DFT results

r2SCAN gives Ni$_{3}$Cu$_{2}$ in C2/m (remark: the magnetic order is undecided) a net magnetic moment of 0.00 μB/formula unit. r2SCAN predicts that bismuth tantalate (BiTaO$_{4}$) in P2/c has a net magnetic moment of 0.00 μB/formula unit. PBE gives C15 LaOs$_{2}$ in Fd$\bar{3}$m a net magnetic moment of 0.00 μB/formula unit. PBE predicts that FeNi in Pm$\bar{3}$m has a net magnetic moment of 3.47 μB/formula unit. MS-B86bl gives Mn$_{3}$PtN in P$\bar{4}$m2 a net magnetic moment of 0.00 μB/formula unit. r2SCAN+rVV10 gives PdTeBr$_{8}$ in C2/m a net magnetic moment of 0.00 μB/formula unit. r2SCAN gives CdZnPBr in I2$_{1}$2$_{1}$2$_{1}$ a net magnetic moment of 0.00 μB/formula unit. r2SCAN gives AgVI$_{3}$ in R$\bar{3}$ (remark: the magnetic order is undecided) a net magnetic moment of 3.0 μB/formula unit. r2SCAN predicts that Pb$_{3}$TiO$_{5}$ in P2$_{1}$ has a net magnetic moment of 0.00 μB/formula unit. r2SCAN predicts that YAc$_{2}$ScO$_{6}$ in R3 has a net magnetic moment of 0.00 μB/formula unit. r2SCAN+rVV10 predicts that PdCd$_{8}$In$_{15}$Ge$_{8}$As$_{32}$ in I$\bar{4}$ has a net magnetic moment of 0.00 μB/formula unit. r2SCAN gives BaHf$_{2}$O$_{5}$ in C2/m a net magnetic moment of 0.00 μB/formula unit. r2SCAN+rVV10 gives BaAu$_{2}$SiSe$_{4}$ in I222 a net magnetic moment of 0.00 μB/formula unit. HSE06 predicts that Eu$_{2}$PBr in R$\bar{3}$m has a net magnetic moment of 14.0 μB/formula unit. r2SCAN+rVV10 predicts that CrMnO$_{2}$F$_{2}$ in Cmmm (remark: another spin order may be lower) has a net magnetic moment of 7.00 μB/formula unit. r2SCAN gives NaYbSe$_{2}$ in R$\bar{3}$m a net magnetic moment of 0.00 μB/formula unit.